When InAl6Sb3As4 in C2/m (at 4 GPa) is calculated with MACE-MPA-0 (machine-learned potential), the softest optical mode frequency at q = 0 (negative if unstable) is 50.88 cm-1.

When CdSe in R3m (-3% uniaxial strain along [1-100]) is calculated with HSE06, the softest optical mode frequency at q = 0 (negative if unstable) is 24.77 cm-1.